{"formula": "triclinic C9H10Br3NO", "sg": "P-1, no. 2", "xc": "r2SCAN+rVV10", "energy offset between the first and second valence bands [eV]": 0.13}
{"formula": "C14H13BrO3", "sg": "P-1", "xc": "r2SCAN+rVV10", "energy offset between the first and second valence bands [eV]": 0.00}
{"formula": "monoclinic RbLuBeF6", "sg": "P21/m, no. 11", "xc": "r²SCAN", "energy offset between the first and second valence bands [eV]": 0.00}
{"formula": "orthorhombic SiH2Se", "sg": "Pnna, no. 52", "xc": "r2SCAN+rVV10", "energy offset between the first and second valence bands [eV]": 0.10}
{"formula": "trigonal RbMgInBr6", "sg": "P-31c, no. 163", "xc": "r2SCAN+rVV10", "energy offset between the first and second valence bands [eV]": 0.00}
{"formula": "Na2In2GeSe6", "sg": "Cc", "xc": "r2SCAN+rVV10", "energy offset between the first and second valence bands [eV]": 0.01}
{"formula": "triclinic CsP4H7", "sg": "P1, no. 1", "xc": "r²SCAN", "energy offset between the first and second valence bands [eV]": 1.29}
{"formula": "monoclinic C7H5O2Cl", "sg": "P21, no. 4", "xc": "r2SCAN+rVV10", "energy offset between the first and second valence bands [eV]": 0.00}
{"formula": "Cs4AgI3", "sg": "Cmmm", "xc": "r2SCAN+rVV10", "energy offset between the first and second valence bands [eV]": 1.86}
{"formula": "tetragonal Ba5Ho8Zn4O21", "sg": "I4/m, no. 87", "xc": "r²SCAN", "energy offset between the first and second valence bands [eV]": 0.01}
{"formula": "orthorhombic ZnGeN2", "xc": "r²SCAN", "energy offset between the first and second valence bands [eV]": 0.00}
{"formula": "monoclinic PrNdPm2N4", "sg": "P2/m, no. 10", "xc": "r²SCAN", "energy offset between the first and second valence bands [eV]": 0.00}